Task: estimate the OFR2 result for I-site Br (BrI) in monoclinic antimony sulfoiodide (C2/m) (1 out of 12) (remark: doubtful: it includes the strain energy of another functional's geometry).
Answer: ΔE_sub -0.31 eV